Within r2SCAN+rVV10, amorphous As38Te62 (remark: a learned potential made the glass) is found to have a mass density (ρ) of 5.45 g/cm^3.

Within r2SCAN, KSbO3 (space group R-3) is found to have a calculated density of 4.50 g/cm^3, a signed distance to the hull of all other phases (positive above) of 6 meV atom⁻¹ and an atomisation energy per atom of 4.16 eV atom⁻¹.